{"formula": "Cs2LiSbCl6", "sg": "Fm-3m", "xc": "r2SCAN meta-GGA", "unit cell volume (40 atoms) [Å³]": 1166}
{"formula": "ScZrMo4", "sg": "F-43m", "xc": "r2SCAN meta-GGA", "unit cell volume [Å³]": 435.1, "number of atoms in the cell": 24}
{"formula": "Ti₂ZrSnS₈", "sg": "P2/m, no. 10", "xc": "rev-vdW-DF2", "unit cell volume (Z = 1) [Å³]": 251.3}
{"formula": "Si₂₆BC₂₄N", "sg": "Pm, no. 6", "xc": "r2SCAN meta-GGA", "unit cell volume [Å³]": 539.8, "number of atoms in the cell": 52, "volume per atom [Å³]": 10.38}
{"formula": "Pt₂Co₃", "sg": "R3̄m, no. 166", "xc": "MACE-MPA-0 (machine-learned potential)", "unit cell volume (hexagonal axes) [Å³]": 198.9, "number of atoms in the cell": 15}
{"formula": "L21 Pd₂HfIn", "xc": "r2SCAN meta-GGA", "unit cell volume (16 atoms) [Å³]": 280.5, "volume per atom [Å³]": 17.53}
{"formula": "CdPtSn₂O₆", "sg": "Cmmm, no. 65", "xc": "BLYP", "unit cell volume [Å³]": 278.6, "number of formula units Z": 2}
{"formula": "chalcopyrite CdGeP2", "sg": "I-42d", "xc": "B3LYP", "unit cell volume [Å³]": 376.2, "number of formula units Z": 4, "volume per atom [Å³]": 23.51}
{"formula": "RbBa4O4", "sg": "I4/mmm", "xc": "r2SCAN meta-GGA", "unit cell volume (18 atoms) [Å³]": 469.3, "volume per atom [Å³]": 26.07}
{"formula": "AlB₃N₃P", "sg": "Pmm2, no. 25", "xc": "PBE+D3(BJ)", "unit cell volume [Å³]": 108.7, "number of atoms in the cell": 8}
{"formula": "RbYP₂O₆", "sg": "P3̄1c, no. 163", "xc": "r2SCAN meta-GGA", "unit cell volume (20 atoms) [Å³]": 314.4}
{"formula": "AgRh₃Pt₅", "sg": "Fmm2, no. 42", "xc": "DFT (PBEsol)", "unit cell volume (Z = 4) [Å³]": 528.1}
{"formula": "RuWMo₂", "sg": "Fm3̄m, no. 225", "xc": "rSCAN", "unit cell volume [Å³]": 244.4, "number of formula units Z": 4, "volume per atom [Å³]": 15.28}
{"formula": "MgZrIrAl", "sg": "F4̄3m, no. 216", "xc": "r2SCAN meta-GGA", "unit cell volume (Z = 4) [Å³]": 264.6}
{"formula": "W₃MoO₁₂", "sg": "Amm2, no. 38", "xc": "DFT (PBE)", "unit cell volume [Å³]": 459.6, "number of formula units Z": 2, "volume per atom [Å³]": 14.36}
{"formula": "Zr₆RuIn₂", "sg": "P6̄2m, no. 189", "xc": "SevenNet-l3i5 (machine-learned potential)", "unit cell volume [Å³]": 200.1, "number of atoms in the cell": 9}
{"formula": "Sc₂Hf₃ZrC₃N₃", "sg": "P3m1, no. 156", "xc": "r2SCAN meta-GGA", "unit cell volume [Å³]": 145.1, "number of atoms in the cell": 12}
{"formula": "KTiON", "sg": "Pca2₁, no. 29", "xc": "r2SCAN meta-GGA", "unit cell volume [Å³]": 1045, "number of formula units Z": 16, "volume per atom [Å³]": 16.33}
{"formula": "K4RuH6", "sg": "R-3c", "xc": "r2SCAN meta-GGA", "unit cell volume (hexagonal axes) [Å³]": 1146, "number of formula units Z": 6}
{"formula": "SrAg₂SiTe₄", "sg": "I4̄2m, no. 121", "xc": "r2SCAN meta-GGA", "unit cell volume [Å³]": 497.3, "number of formula units Z": 2}
{"formula": "LaY₄", "sg": "R3̄m, no. 166", "xc": "MACE-MPA-0 (machine-learned potential)", "unit cell volume (hexagonal axes) [Å³]": 500.6, "number of formula units Z": 3, "volume per atom [Å³]": 33.37}
{"formula": "CdIn₂SiO₄", "sg": "P3̄m1, no. 164", "xc": "PBE+D3(BJ)", "unit cell volume [Å³]": 116.7, "number of formula units Z": 1, "volume per atom [Å³]": 14.58}
{"formula": "Bi₂AsTe", "sg": "R3̄m, no. 166", "xc": "PET-OMat-S (machine-learned potential)", "unit cell volume (hexagonal axes, Z = 3) [Å³]": 364.3}
{"formula": "InGa2Al9N12", "sg": "P31m", "xc": "DFT (PBEsol)", "unit cell volume (Z = 1) [Å³]": 263.9}
{"formula": "AlIn₅P₆", "sg": "P3̄1m, no. 162", "xc": "DFT-LDA", "unit cell volume (12 atoms) [Å³]": 234.4, "volume per atom [Å³]": 19.53}
{"formula": "Ba₂YZrO₆", "sg": "C2/m, no. 12", "xc": "HSE06 hybrid DFT", "unit cell volume [Å³]": 316.3, "number of atoms in the cell": 20}
{"formula": "LaPb₃", "sg": "Pm3̄m, no. 221", "xc": "PBE+D3(BJ)", "unit cell volume (Z = 1) [Å³]": 118.9}
{"formula": "CuInSSe", "sg": "Pmm2, no. 25", "xc": "DFT (PBEsol)", "unit cell volume (Z = 1) [Å³]": 89.64}
{"formula": "HfMoN₂", "sg": "P4/mmm, no. 123", "xc": "r2SCAN meta-GGA", "unit cell volume (4 atoms) [Å³]": 43.52}
{"formula": "Sr6Bi2O9", "sg": "P2", "xc": "r2SCAN meta-GGA", "unit cell volume (Z = 1) [Å³]": 312.3}
{"formula": "Li₆Cu₂In", "sg": "Immm, no. 71", "xc": "DFT (PBEsol)", "unit cell volume [Å³]": 271.7, "number of atoms in the cell": 18}
{"formula": "Nb₃Cr", "sg": "P4/mmm, no. 123", "xc": "SevenNet-l3i5 (machine-learned potential)", "unit cell volume [Å³]": 67.46, "number of atoms in the cell": 4}